Simulation summary

Calculations on PtAlSn (F-43m) with LDA yield a cell volume (Z = 4) of 227.6 Å³ and a volume per atom of 18.97 Å³.
Calculations on rhombohedral NaBO2 (sodium metaborate) (R-3c) with vdW-DF2 yield a unit cell volume (hexagonal axes) of 812.2 Å³, a number of atoms in the cell of 72 and a volume per atom of 11.28 Å³.
Calculations on K2Te (Fm-3m) with MS2 yield a volume of the unit cell of 540.7 Å³, a number of atoms in the cell of 12 and a volume per atom of 45.06 Å³.
Calculations on β-quartz germanium oxide with MACE-MPA-0 (machine-learned potential) yield a unit cell volume (9 atoms) of 150.9 Å³.
Calculations on monoclinic Cr(BF4)F (C2/c) with r2SCAN+U yield a conventional cell volume (Z = 4) of 383.9 Å³.
Calculations on BaNb2O6 (Amm2) with r²SCAN yield a cell volume (18 atoms) of 258.8 Å³.
Calculations on tetragonal Cu2ZnSnSe4 (copper zinc tin selenide) (I-42m) with MACE-MPA-0 (machine-learned potential) yield a cell volume (16 atoms) of 382.8 Å³.
With optB88-vdW, we obtain for tetragonal RbI2 (I4/mmm) a cell volume of 577.2 Å³ and a number of formula units Z of 4.
Calculations on orthorhombic HfTiCu2Ge2 (Cmmm) with PET-MAD-S 1.6 (machine-learned potential) yield a unit cell volume of 364.4 Å³ and a number of atoms in the cell of 24.
Calculations on orthorhombic Ir3Si4 (Pnma) with r²SCAN yield a unit cell volume of 406.3 Å³, a number of atoms in the cell of 28 and a volume per atom of 14.51 Å³.
With optB88-vdW, we obtain for orthorhombic Mo5Pt3 (Cmmm) a unit cell volume (Z = 2) of 248.6 Å³.
Calculations on triclinic Ga (elemental gallium) (P-1) with GGA-PBEsol yield a conventional cell volume of 53.70 Å³, a number of atoms in the cell of 3 and a volume per atom of 17.90 Å³.
Calculations on tetragonal MnFeZn4 (P4/mmm) with HISS yield a volume of the conventional unit cell of 87.39 Å³, a number of atoms in the cell of 6 and a volume per atom of 14.57 Å³.
Calculations on YReB4 (Cmmm) with GGA-PBE yield a unit cell volume of 249.1 Å³ and a number of atoms in the cell of 24.
Calculations on Al7PAs6 (R3) with r2SCAN+D3(BJ) yield a unit cell volume (hexagonal axes, Z = 3) of 933.5 Å³ and a volume per atom of 22.23 Å³.
Calculations on tetragonal Ni2CuIn (P4/mmm) with BLYP yield a unit cell volume of 56.79 Å³ and a number of formula units Z of 1.
Calculations on rhombohedral SnC (tin monocarbide) (R3m) with r²SCAN yield a unit-cell volume (hexagonal axes) of 772.8 Å³ and a number of formula units Z of 24.
With GGA-PBE, we obtain for zincblende zinc(II) sulfide a volume of the conventional unit cell of 164.4 Å³ and a number of formula units Z of 4.
Calculations on BiVO4 (Pmn21) with r²SCAN yield a unit cell volume of 184.2 Å³, a number of formula units Z of 2 and a volume per atom of 15.35 Å³.
Calculations on LaH (P63/mmc) with LDA yield a volume of the conventional unit cell of 66.80 Å³, a number of formula units Z of 2 and a volume per atom of 16.70 Å³.
Calculations on tetragonal CaMg2Cu4 (I4/mmm) with r²SCAN yield a unit-cell volume of 235.5 Å³ and a number of formula units Z of 2.
With r²SCAN, we obtain for cubic BaSrInAsO6 (F-43m) a cell volume (Z = 4) of 509.7 Å³.
With r²SCAN, we obtain for orthorhombic ScZr3 (Pmmn) a conventional cell volume of 188.6 Å³, a number of atoms in the cell of 8 and a volume per atom of 23.57 Å³.
With GGA-PBEsol, we obtain for Sr2SnZrO6 (P4/mmm) a unit cell volume (10 atoms) of 137.6 Å³ and a volume per atom of 13.76 Å³.